Compound  Symmetry  Functional  Density of electronic states at ε$_F$ [per eV per atom]
CuIrCa  Imma, no. 74  DFT-r2SCAN  0.57
GaSrGe  P6$_3$/mmc, no. 194  DFT-r2SCAN  0.33
Al$_3$NiMg  Pnma, no. 62  DFT-r2SCAN  0.28
Ti$_3$AgS$_6$  P-31c, no. 163  DFT-r2SCAN  0.41
tetragonal LaRhIrGe2  P4/nmm, #129  DFT-r2SCAN  0.57
Ba2AgIn  P4/mmm  DFT-r2SCAN  0.74
AgTlKCl$_4$  Cmcm, no. 63  r²SCAN+rVV10  0.36
UFeAs  C2/m  DFT-r2SCAN  0.074
NiCr  P4/mmm, no. 123  DFT-r2SCAN  0.80
MgFe3Ru3P4  P-6m2  DFT-r2SCAN  0.53
Sn$_3$Sc$_7$  Immm, no. 71  DFT-r2SCAN  0.67
RuCr$_4$Nb$_5$  P4/mmm, no. 123  DFT-r2SCAN  0.66
CaMgIn5  P4/mmm  DFT-r2SCAN  0.37
RuNbTa$_4$  P4/mmm, no. 123  DFT-r2SCAN  0.69
Pt$_9$TiZr$_2$  P4/mmm, no. 123  DFT-r2SCAN  0.15
Al$_4$Fe$_5$W  P4/mmm, no. 123  DFT-r2SCAN  0.52
B2 AuY  Pm-3m, no. 221  DFT-r2SCAN  0.51
Nb6FeCo  Pm-3  DFT-r2SCAN  0.92
IrY$_4$Ge$_8$  Pmm2, no. 25  DFT-r2SCAN  0.35
Ni$_4$CaBaSi$_2$  P-6m2, no. 187  DFT-r2SCAN  0.65
Ti2FeCoPt2Al2  P-4m2  DFT-r2SCAN  0.36
MgPd2In  Fm-3m  DFT-r2SCAN  0.35
Rh$_2$La$_5$Ge$_5$  C2/m, no. 12  DFT-r2SCAN  0.48
NiLuB$_4$  Pbam, no. 55  DFT-r2SCAN  0.29
Al$_4$Ru$_5$Zr  P4/mmm, no. 123  DFT-r2SCAN  0.75
Ga$_3$SrBa$_3$  P6$_3$/mmc, no. 194  DFT-r2SCAN  0.55
InPt$_3$Sr$_2$Ge$_4$  P-4m2, no. 115  DFT-r2SCAN  0.37
Mg$_4$CaSr$_3$  P4/mmm, no. 123  DFT-r2SCAN  0.86
Cr$_{14}$WV  Cmmm, no. 65  DFT-r2SCAN  0.22
UVP  Pnma  DFT-r2SCAN  0.86
ZnSc$_8$  I4/mmm, no. 139  DFT-r2SCAN  1.13
Ga$_{12}$InAg$_6$  R-3m, no. 166  DFT-r2SCAN  0.31